{"compound": "Pt6Cu5Au", "space_group": "Immm", "method": "r2SCAN meta-GGA", "mean interband ε2 from 800 to 2500 nm": 40}